Simulation summary

With r2SCAN, we obtain for CaP2Se6Sn (R3, #146) a high-frequency dielectric constant ε∞ (r2SCAN) of 6.82.
Calculations on F2Hg3Te2 (I2_13, #199) with r2SCAN yield a high-frequency dielectric constant ε∞ (r2SCAN) of 6.97.
With r2SCAN, we obtain for huntite-type YGa3(BO3)4 (R32) a high-frequency dielectric constant ε∞ (r2SCAN) of 3.33.
Calculations on AgORb (I4/mmm, #139) with r2SCAN yield a high-frequency dielectric constant ε∞ (r2SCAN) of 3.62.
As measured, LiH (Fm-3m) has an electronic permittivity of 3.6 (low temperature). With r2SCAN, we obtain for lithium hydride (LiH) (P6_3/mmc, #194) a high-frequency dielectric constant ε∞ (r2SCAN) of 3.26.
Calculations on CsF3Ge (R3m, #160) with r2SCAN yield a high-frequency dielectric constant ε∞ (r2SCAN) of 2.46.
With r2SCAN, we obtain for BCaO5Ta (C2/c, #15) a high-frequency dielectric constant ε∞ (r2SCAN) of 4.07.
Calculations on PbGe2S4 (Ama2) with r2SCAN yield a high-frequency dielectric constant ε∞ (r2SCAN) of 7.92.
Calculations on BiCaK (P4/nmm, #129) with r2SCAN yield a high-frequency dielectric constant ε∞ (r2SCAN) of 6.15.
Calculations on CsGe4H3Se10 (R3, #146) with r2SCAN yield a high-frequency dielectric constant ε∞ (r2SCAN) of 4.46.
Calculations on O2PbSn (P4/nmm, #129) with r2SCAN yield a high-frequency dielectric constant ε∞ (r2SCAN) of 6.68.
Calculations on TlIn(BO3)2 (R-3) with r2SCAN yield a high-frequency dielectric constant ε∞ (r2SCAN) of 3.91.
With r2SCAN, we obtain for Na2O12P4Sr (P4/nbm, #125) a high-frequency dielectric constant ε∞ (r2SCAN) of 2.46.
Calculations on Cs2YbCl4 (I4/mmm) with r2SCAN yield a high-frequency dielectric constant ε∞ (r2SCAN) of 2.86.
Calculations on BeNaP (P4/nmm, #129) with r2SCAN yield a high-frequency dielectric constant ε∞ (r2SCAN) of 6.65.
Calculations on lithium hexafluorozirconate (Li2ZrF6) (C2/c, #15) with r2SCAN yield a high-frequency dielectric constant ε∞ (r2SCAN) of 2.42.
With r2SCAN, we obtain for Cl3NaSr (R-3, #148) a high-frequency dielectric constant ε∞ (r2SCAN) of 2.48.
With r2SCAN, we obtain for HLuMoO5 (P-1, #2) a high-frequency dielectric constant ε∞ (r2SCAN) of 3.87.
With r2SCAN, we obtain for F3MoNa3O3 (R3, #146) a high-frequency dielectric constant ε∞ (r2SCAN) of 2.44.
Calculations on CsZnPO4 (Pna21) with r2SCAN yield a high-frequency dielectric constant ε∞ (r2SCAN) of 2.59.
Calculations on K5Ti3O6F5 (P21) with r2SCAN yield a high-frequency dielectric constant ε∞ (r2SCAN) of 3.24.